SrSnOTe (Pnma), holes by HSE06 with spin–orbit coupling -> (S²σ/τ)_max at T = 300 K 5.1 ×10¹⁰ W/(m K² s), (S²σ/τ)_max at T = 600 K 14 ×10¹⁰ W/(m K² s), (S²σ/τ)_max at T = 900 K 25 ×10¹⁰ W/(m K² s)
Mg2SnS4 (Pnma), holes by r2SCAN with spin–orbit coupling -> (S²σ/τ)_max at T = 300 K 14 ×10¹⁰ W/(m K² s), (S²σ/τ)_max at T = 600 K 29 ×10¹⁰ W/(m K² s), (S²σ/τ)_max at T = 900 K 39 ×10¹⁰ W/(m K² s)
InSb2S4Cl (C2/m), holes by HSE06 with spin–orbit coupling -> (S²σ/τ)_max at T = 300 K 8.2 ×10¹⁰ W/(m K² s), (S²σ/τ)_max at T = 600 K 21 ×10¹⁰ W/(m K² s), (S²σ/τ)_max at T = 900 K 33 ×10¹⁰ W/(m K² s)
BaCa2Bi2 (P-3m1), holes by r2SCAN with spin–orbit coupling (remark: The undoped crystal's own electrons and holes change the coefficient by 10 μV/K or more up to 10¹⁸ per cm³ at 900 K, and the second set's often at heavier doping and lower temperature too. Those values hang on the gap, and on giving electrons and holes the same relaxation time. r2SCAN usually makes a gap too narrow. HSE06 gives these bands a gap of 1.18 eV) -> largest ratio of power factor to scattering time at 300 K with a thermopower of at least 100 μV/K in magnitude 6.1 ×10¹⁰ W/(m K² s)
cubic hafnium oxide, conduction electrons by r2SCAN with spin–orbit coupling -> (S²σ/τ)_max at T = 300 K 15 ×10¹⁰ W/(m K² s), (S²σ/τ)_max at T = 600 K 46 ×10¹⁰ W/(m K² s), (S²σ/τ)_max at T = 900 K 79 ×10¹⁰ W/(m K² s)
CdIn2SnAs4 (I-42m), holes by r2SCAN with spin–orbit coupling (remark: The undoped crystal's own electrons and holes change the coefficient by 10 μV/K or more up to 10¹⁹ per cm³ at 300 K, up to 10¹⁹ at 600 K and up to 10²⁰ at 900 K, and the second set's often at heavier doping and lower temperature too. Those values, of which some even have their sign reversed, hang on the gap, and on giving electrons and holes the same relaxation time. r2SCAN usually makes a gap too narrow. HSE06 gives these bands a gap of 0.30 eV) -> largest ratio of power factor to scattering time at 300 K with a thermopower of at least 100 μV/K in magnitude 5.7 ×10¹⁰ W/(m K² s), largest ratio of power factor to scattering time at 600 K with a thermopower of at least 100 μV/K in magnitude 28 ×10¹⁰ W/(m K² s)
SrAg2S2 (P-3m1), holes by HSE06 with spin–orbit coupling -> (S²σ/τ)_max at T = 300 K 18 ×10¹⁰ W/(m K² s), (S²σ/τ)_max at T = 600 K 47 ×10¹⁰ W/(m K² s), (S²σ/τ)_max at T = 900 K 77 ×10¹⁰ W/(m K² s)
CdZnS2 (Pna2_1), conduction electrons by r2SCAN with spin–orbit coupling -> (S²σ/τ)_max at T = 300 K 1.7 ×10¹⁰ W/(m K² s), (S²σ/τ)_max at T = 600 K 4.7 ×10¹⁰ W/(m K² s), (S²σ/τ)_max at T = 900 K 8.4 ×10¹⁰ W/(m K² s)
CuGeIrS4 (Imma), holes by r2SCAN with spin–orbit coupling (remark: The undoped crystal's own electrons and holes change the coefficient by 10 μV/K or more up to 10¹⁹ per cm³ at 900 K, and the second set's often at heavier doping and lower temperature too. Those values, of which some even have their sign reversed, hang on the gap, and on giving electrons and holes the same relaxation time. r2SCAN usually makes a gap too narrow. HSE06 gives these bands a gap of 1.37 eV) -> (S²σ/τ)_max at T = 300 K 12 ×10¹⁰ W/(m K² s), (S²σ/τ)_max at T = 600 K 31 ×10¹⁰ W/(m K² s), (S²σ/τ)_max at T = 900 K 42 ×10¹⁰ W/(m K² s)
YP5 (P21/m), holes by HSE06 with spin–orbit coupling -> largest ratio of power factor to scattering time at 300 K with a thermopower of at least 100 μV/K in magnitude 3.4 ×10¹⁰ W/(m K² s), largest ratio of power factor to scattering time at 600 K with a thermopower of at least 100 μV/K in magnitude 14 ×10¹⁰ W/(m K² s)
Rb2TeI6 (Fm-3m), holes by r2SCAN with spin–orbit coupling (remark: The undoped crystal's own electrons and holes change the coefficient by 10 μV/K or more up to 10¹⁸ per cm³ at 900 K, and the second set's often at heavier doping and lower temperature too. Those values hang on the gap, and on giving electrons and holes the same relaxation time. r2SCAN usually makes a gap too narrow. HSE06 gives these bands a gap of 1.51 eV) -> (S²σ/τ)_max at T = 300 K 18 ×10¹⁰ W/(m K² s), (S²σ/τ)_max at T = 600 K 28 ×10¹⁰ W/(m K² s), (S²σ/τ)_max at T = 900 K 30 ×10¹⁰ W/(m K² s)
CuSnIrS4 (Imma), holes by r2SCAN with spin–orbit coupling (remark: The undoped crystal's own electrons and holes change the coefficient by 10 μV/K or more up to 10¹⁹ per cm³ at 900 K, and the second set's often at heavier doping and lower temperature too. Those values hang on the gap, and on giving electrons and holes the same relaxation time. r2SCAN usually makes a gap too narrow. HSE06 gives these bands a gap of 1.54 eV) -> (S²σ/τ)_max at T = 300 K 13 ×10¹⁰ W/(m K² s), (S²σ/τ)_max at T = 600 K 22 ×10¹⁰ W/(m K² s), (S²σ/τ)_max at T = 900 K 26 ×10¹⁰ W/(m K² s)